Simulation summary

When ScCoSi (Pnma, No. 62) is calculated with r2SCAN, the cell volume is 174.1 Å³ and the number of formula units Z is 4.

We ran SevenNet-l3i5+D3(BJ) (machine-learned potential) on Bi2Sb2STe5 (Cm, No. 8) and found that its cell volume is 620.4 Å³, its number of atoms in the cell is 20 and its volume per atom is 31.02 Å³.

When BaAl4S7 (C2/c, No. 15) is calculated with r2SCAN, the cell volume is 1211 Å³ and the number of formula units Z is 4.

When InAs (indium arsenide) is calculated with PET-OMat-S (machine-learned potential), the cell volume (Z = 4) is 237.4 Å³ and the volume per atom is 29.67 Å³.

We ran r2SCAN on HfPtSi (Pnma) and found that its cell volume is 192.0 Å³, its number of atoms in the cell is 12 and its volume per atom is 16.00 Å³.

We ran GFN1-xTB (tight binding) on Al4P3As (P-4m2, No. 115) and found that its cell volume is 171.7 Å³ and its number of formula units Z is 1.

When Ti2TaWN2 (P4mm, No. 99) is calculated with r2SCAN+SOC, the cell volume (Z = 1) is 73.64 Å³.

We ran optPBE-vdW on β-molybdenum digermanide (I4/mmm, No. 139) and found that its cell volume (6 atoms) is 93.59 Å³ and its volume per atom is 15.60 Å³.

When Sb2Se2Te (R-3m, No. 166) is calculated with rev-vdW-DF2, the cell volume (hexagonal axes) is 431.6 Å³, the number of atoms in the cell is 15 and the volume per atom is 28.78 Å³.

When Ca3PtO4 (I4/mmm, No. 139) is calculated with HSE06, the cell volume (Z = 2) is 218.0 Å³.

We ran PBEsol on Y4Ta2O11 (P-1, No. 2) (remark: doubtful: the cell isn't fully relaxed) and found that its cell volume (Z = 2) is 421.9 Å³ and its volume per atom is 12.41 Å³.

When Ba2AlTaO6 (Fm-3m) is calculated with SG4, the cell volume is 499.7 Å³ and the number of formula units Z is 4.